TiMnTe<sub>4</sub> (space group P-3m1, #164) | rev-vdW-DF2+SOC | magnetic moment 2.63 μB per formula unit